When CuZnAs in F-43m is calculated with PET-OMAD-S (machine-learned potential), the volume of the unit cell is 189.5 Å³, the number of atoms in the cell is 12 and the volume per atom is 15.79 Å³.

When PbCdSn2Te3Se in Pmmm is calculated with PET-OMat-S (machine-learned potential), the unit cell volume is 250.4 Å³ and the number of formula units Z is 1.